First-principles data

## cubic Ti7HfN8 in Fm-3m
DFT (r2SCAN) results
volume of the conventional unit cell: 625.3 Å³
number of formula units Z: 4

## tetragonal InCuMg2S4 in I-42m
MACE-MPA-0 (machine-learned potential) results
unit-cell volume: 361.0 Å³
number of formula units Z: 2

## In2AlNSb2 in I-4m2
DFT-PBEsol results
unit-cell volume: 304.0 Å³
number of formula units Z: 2
volume per atom: 25.33 Å³

## orthorhombic NbTaSb2 in Imm2
PET-OMAD-S (machine-learned potential) results
cell volume V: 165.8 Å³
number of formula units Z: 2